Ca1 In8 Pd4 (I4/mmm) by r2SCAN -> volume of the conventional unit cell (Z = 2) 532.5 Å³
Hf2Co2Pt2ZnAl (P-4m2) by r2SCAN -> volume of the conventional unit cell 121.8 Å³, number of atoms in the cell 8
In6 Ir1 O12 (R-3) by r2SCAN -> volume of the conventional unit cell (hexagonal axes, Z = 3) 703.0 Å³
O3 Sb1 Tl1 (R-3) by rev-vdW-DF2 -> volume of the conventional unit cell (hexagonal axes) 542.7 Å³, number of formula units Z 6, volume per atom 18.09 Å³